Computed values

[DFT (r2SCAN)] tetragonal Sr₅AgGa₂ (space group I4/mcm): convex hull distance ΔE_hull = 22 meV per atom, cohesive energy per atom = 2.50 eV atom⁻¹, DOS at EF = 0.67 per eV per atom, unenhanced Sommerfeld coefficient γ = 12.56 mJ/(mol K²), theoretical density = 3.98 g/cm^3
[DFT (r2SCAN)] rhombohedral Mg₂Pd₃Si (space group R3̄m): convex hull distance ΔE_hull = 8 meV per atom, cohesive energy per atom = 4.09 eV atom⁻¹, DOS at EF = 0.18 per eV per atom, unenhanced Sommerfeld coefficient γ = 2.52 mJ/(mol K²), theoretical density = 6.86 g/cm^3
[PBEsol+DMFT] hexagonal HfTiGe (space group P6̄2m): Sommerfeld constant = 3.750 mJ/(mol K²)
[DFT (r2SCAN)] BaSr10Ca2 (space group Fmmm): convex hull distance ΔE_hull = 62 meV per atom, cohesive energy per atom = 1.81 eV atom⁻¹, DOS at EF = 1.07 per eV per atom, unenhanced Sommerfeld coefficient γ = 32.9 mJ/(mol K²), theoretical density = 2.41 g/cm^3
[DFT (r2SCAN)] rhombohedral ScMgPd₄Ga₂ (space group R3̄m): convex hull distance ΔE_hull = 7 meV per atom, cohesive energy per atom = 4.27 eV atom⁻¹, DOS at EF = 0.34 per eV per atom, unenhanced Sommerfeld coefficient γ = 6.32 mJ/(mol K²), theoretical density = 8.54 g/cm^3
[DFT (r2SCAN)] tetragonal SrMg₃Ir (space group P4/nmm): convex hull distance ΔE_hull = 39 meV per atom, cohesive energy per atom = 3.06 eV atom⁻¹, DOS at EF = 0.47 per eV per atom, unenhanced Sommerfeld coefficient γ = 5.55 mJ/(mol K²), theoretical density = 4.54 g/cm^3, ΔEf with SOC = -0.239 eV atom⁻¹
[DFT (r2SCAN)] rhombohedral Mg₁₆TaAl₁₂ (space group R3m): convex hull distance ΔE_hull = 72 meV per atom, cohesive energy per atom = 2.70 eV atom⁻¹, DOS at EF = 0.39 per eV per atom, unenhanced Sommerfeld coefficient γ = 27.0 mJ/(mol K²), theoretical density = 2.67 g/cm^3, ΔEf with SOC = 0.007 eV atom⁻¹
[PBEsol+DMFT] orthorhombic Li₂LaRh (space group Cmcm): Sommerfeld constant = 5.352 mJ/(mol K²)
[DFT (r2SCAN)] hexagonal HfPdAl (space group P6̄2c): convex hull distance ΔE_hull = 0.0 meV per atom, cohesive energy per atom = 5.45 eV atom⁻¹, DOS at EF = 0.41 per eV per atom, unenhanced Sommerfeld coefficient γ = 2.91 mJ/(mol K²), theoretical density = 9.99 g/cm^3, ΔEf with SOC = -0.770 eV atom⁻¹
[PBEsol+DMFT] orthorhombic LaCo₄Ga (space group Cmmm): Sommerfeld constant = 119.52 mJ/(mol K²)
[r2SCAN+U] O3-type sodium chromium oxide (NaCrO2): S_vib at 50 K = 1.2 J/(mol K), S_vib at 100 K = 9.6 J/(mol K), S_vib at 200 K = 36.8 J/(mol K), S_vib at 298 K = 63.6 J/(mol K), S_vib at 600 K = 123.6 J/(mol K), S_vib at 1000 K = 172.0 J/(mol K); vs measured: standard entropy 83.3 J/(mol K) (298 K)
[PBEsol+DMFT] orthorhombic MgWMn₂B₄ (space group Pmmm): Sommerfeld constant = 20.968 mJ/(mol K²)